Computed values

HSE06 predicts that Rb3Ca2BiO6 (space group No. 12) has a theoretical minimum direct energy gap of 3.34 eV, a theoretical E_g^SOC of 3.24 eV and a theoretical minimum direct band gap with spin-orbit coupling of 3.36 eV. r2SCAN+U predicts that Li2YbVF8 (space group No. 82) has a theoretical minimum direct energy gap of 0.52 eV. HSE06 gives CuNbO3F (space group No. 2) a theoretical minimum direct energy gap of 4.18 eV and a theoretical E_g^SOC of 4.01 eV. r2SCAN+rVV10 gives C16H14ClNO4 (space group No. 2) a theoretical minimum direct energy gap of 1.86 eV. HSE06 predicts that K3ZnFe2F9 (space group C2) has a theoretical minimum direct energy gap of 3.71 eV. HSE06 gives Cs2PbZnCl6 (space group No. 225) a theoretical minimum direct energy gap of 4.38 eV, a theoretical E_g^SOC of 3.27 eV and a theoretical minimum direct band gap with spin-orbit coupling of 4.08 eV. HSE06 predicts that CaHf7O15 (space group P1) has a theoretical minimum direct energy gap of 5.86 eV, a theoretical E_g^SOC of 5.83 eV and a theoretical minimum direct band gap with spin-orbit coupling of 5.86 eV. r2SCAN+rVV10 predicts that BaSiP2 (space group No. 122) has a theoretical minimum direct energy gap of 0.99 eV. r²SCAN predicts that La4MgMo2O12 (space group No. 12) has a theoretical minimum direct energy gap of 1.73 eV. r2SCAN+U predicts that Mo2O3 (space group Ia-3) has a theoretical minimum direct energy gap of 2.46 eV. HSE06 gives MnGe2Se4 (space group No. 40) a theoretical minimum direct energy gap of 1.83 eV and a theoretical E_g^SOC of 1.72 eV. HSE06 gives TiP3O9 (space group Cc) a theoretical minimum direct energy gap of 3.11 eV. HSE06 gives GeSi5As4 (space group No. 12) a theoretical minimum direct energy gap of 1.59 eV. r²SCAN predicts that BeTiN2 (space group P3m1) has a theoretical minimum direct energy gap of 2.12 eV. revPBE gives A-type Pr2O3 (space group No. 164) (remark: 4f levels left out) a theoretical minimum direct energy gap of 4.17 eV. HSE06 predicts that Zn2BeN2 (space group No. 194) has a theoretical minimum direct energy gap of 0.82 eV. HSE06 gives Bi2CoGaO6 (space group No. 8) a theoretical minimum direct energy gap of 2.73 eV and a theoretical E_g^SOC of 2.60 eV. HSE06 predicts that CsCuScS3 (space group No. 63) has a theoretical minimum direct energy gap of 0.74 eV. HSE06 predicts that MgGaAlSiN4 (space group No. 82) has a theoretical minimum direct energy gap of 4.67 eV and a theoretical E_g^SOC of 4.50 eV. HSE06 predicts that K2Na2ThSe4 (space group No. 12) has a theoretical minimum direct energy gap of 3.05 eV, a theoretical E_g^SOC of 2.95 eV and a theoretical minimum direct band gap with spin-orbit coupling of 3.00 eV. HSE06 predicts that orthorhombic CaGe2O5 has a theoretical minimum direct energy gap of 4.88 eV. B3LYP predicts that half-Heusler DyNiSb (with r2SCAN cell and atomic positions) (remark: 4f levels left out) has a theoretical minimum direct energy gap of 1.92 eV. HSE06 predicts that KGd2NbO6 (space group C2/m) has a theoretical minimum direct energy gap of 5.35 eV. r2SCAN+rVV10 gives KCmS2 (space group No. 166) a theoretical minimum direct energy gap of 2.44 eV. HSE06 gives (C4H6O4)(CH4N2S)2 (space group No. 2) a theoretical minimum direct energy gap of 3.68 eV and a theoretical E_g^SOC of 3.66 eV. HSE06 gives ZnGaSnAs3 (space group No. 20) a theoretical minimum direct energy gap of 0.78 eV, a theoretical density of 5.38 g/cm3 and an energy relative to the most stable decomposition products of 4 meV/atom. HSE06 gives NaAgBr4 (space group No. 14) a theoretical minimum direct energy gap of 1.16 eV and a theoretical E_g^SOC of 1.05 eV. In experiments on TlPbI3 (Cmcm), the band gap is 2.3 eV. G₀W₀@PBE predicts that TlPbI3 (space group No. 63) (structure from r2SCAN with the rVV10 vdW correction) has a theoretical minimum direct energy gap of 3.13 eV. GW (G₀W₀@r2SCAN) predicts that LaInO3 (space group No. 194) has a theoretical minimum direct energy gap of 4.23 eV, a QP weight at the VBM of 0.76, a QP renormalization factor Z_CBM of 0.83, a theoretical E_g^SOC of 3.95 eV and a theoretical minimum direct band gap with spin-orbit coupling of 4.23 eV. HSE06 predicts that AgInTeSe (space group No. 9) has a theoretical minimum direct energy gap of 0.92 eV, a theoretical E_g^SOC of 0.78 eV and a theoretical minimum direct band gap with spin-orbit coupling of 0.78 eV. HSE06 predicts that CsAgIn2Br8 (space group P-3) has a theoretical minimum direct energy gap of 3.21 eV and a theoretical E_g^SOC of 3.15 eV. HSE06 gives C26H24CoN10O4S4 (space group P-1) a theoretical minimum direct energy gap of 2.19 eV.